HfMoMn (Imma, No. 74) was studied in r2SCAN, where its volume of the conventional unit cell equals 197.5 Å³ and its number of formula units Z equals 4.
TlScS2 (P63/mmc) was studied in PET-OMAD-S+D3(BJ) (machine-learned potential), where its unit cell volume equals 169.4 Å³ and its number of atoms in the cell equals 8.
rhombohedral LaAlO₃ (R3̄c, No. 167) was studied in MACE-MPA-0 (machine-learned potential), where its cell volume (hexagonal axes) equals 335.2 Å³ and its number of atoms in the cell equals 30.
Within PBEsol, BeZn3SeTeS2 (Pmm2) is found to have a unit-cell volume of 163.9 Å³ and a number of formula units Z of 1.
Hf2N2ClBr (R3m) was studied in LDA, where its cell volume (hexagonal axes) equals 301.3 Å³ and its number of atoms in the cell equals 18.
GaAlSeS (P3m1, No. 156) was studied in r2SCAN+rVV10, where its unit-cell volume (4 atoms) equals 93.00 Å³.
Within r2SCAN, Eu2RhPd (Amm2) is found to have a conventional cell volume (8 atoms) of 189.0 Å³.
Within r2SCAN, Li₂BiTe₃ (P1̄, No. 2) is found to have a conventional cell volume of 366.7 Å³ and a number of formula units Z of 2.
CaLaRh2Ge2 (P4/nmm) was studied in r2SCAN, where its unit cell volume (Z = 2) equals 251.6 Å³.
SrPdGa₄ (Cmcm, No. 63) was studied in PET-OMat-S (machine-learned potential), where its conventional cell volume (24 atoms) equals 489.3 Å³ and its volume per atom equals 20.39 Å³.
Within r2SCAN+D3(BJ)-ATM, ScRhTe (F4̄3m, No. 216) is found to have a cell volume V (12 atoms) of 244.6 Å³ and a volume per atom of 20.38 Å³.
LaNi (Cmcm) was studied in PBEsol, where its conventional cell volume (Z = 4) equals 173.4 Å³.
Pd₂CuZn (P1̄, No. 2) was studied in r2SCAN, where its volume of the unit cell (Z = 1) equals 55.23 Å³.
Cd₄HgSTe₄ (R3m, No. 160) was studied in PET-OMAD-S (machine-learned potential), where its cell volume V (hexagonal axes) equals 968.8 Å³ and its number of formula units Z equals 3.
Within PBEsol, LiAg₂As (Fm3̄m, No. 225) is found to have a cell volume (Z = 4) of 260.6 Å³ and a volume per atom of 16.29 Å³.
Within CHGNet 0.3.0 (machine-learned potential), NaLaTiTaO6 (F-43m) is found to have a conventional cell volume of 501.4 Å³ and a number of formula units Z of 4.
Zr₃C₂N (I4/mmm, No. 139) was studied in r2SCAN, where its unit cell volume (Z = 2) equals 153.0 Å³.
Within r2SCAN, Sc₃TiN₄ (R3̄m, No. 166) is found to have a unit cell volume (hexagonal axes, Z = 3) of 259.4 Å³.
InCrO3 (R3c) was studied in PBE, where its volume of the unit cell (hexagonal axes) equals 338.5 Å³, its number of formula units Z equals 6 and its volume per atom equals 11.28 Å³.
Within SCAN, NbF₅ (C2/m, No. 12) is found to have a unit cell volume of 668.6 Å³ and a number of formula units Z of 8.
CdHgZn₂S₄ (Pm, No. 6) was studied in HSE06, where its unit cell volume equals 181.1 Å³ and its number of atoms in the cell equals 8.
Within PBEsol, Pb₄SnTeS₄ (Cm, No. 8) is found to have a unit cell volume of 535.3 Å³ and a number of atoms in the cell of 20.
Within PET-OMat-S (machine-learned potential), Ni₂GaAs (Pmc2₁, No. 26) is found to have a unit cell volume of 110.2 Å³ and a number of atoms in the cell of 8.
Cu₂MgSnTe₄ (P4̄2m, No. 111) was studied in r2SCAN+rVV10, where its cell volume equals 236.0 Å³ and its number of atoms in the cell equals 8.
CrMn₃B₂ (Fmm2, No. 42) was studied in r2SCAN, where its volume of the unit cell (24 atoms) equals 219.1 Å³.
Within SevenNet-0 (machine-learned potential), Mg₂Au₃Bi (P4/mmm, No. 123) is found to have a cell volume of 122.2 Å³, a number of atoms in the cell of 6 and a volume per atom of 20.37 Å³.
AlPt (P4/mmm, No. 123) was studied in LDA, where its cell volume V (2 atoms) equals 28.12 Å³.
Within revPBE+D3, orthorhombic Al₂W₃O₁₂ (remark: D3 may have made this false) is found to have a cell volume V of 1054 Å³ and a number of atoms in the cell of 68.
Within SCAN, wurtzite CdSe (P63mc) is found to have a volume of the unit cell (4 atoms) of 114.7 Å³.
Within PBEsol, Ga3N2As (P63mc) is found to have a cell volume (12 atoms) of 175.6 Å³ and a volume per atom of 14.63 Å³.
B82-Zr2Al (P63/mmc) was studied in LDA, where its conventional cell volume (6 atoms) equals 117.1 Å³.
Within r2SCAN0, TlBaScF₆ (F4̄3m, No. 216) is found to have a volume of the unit cell (36 atoms) of 756.4 Å³.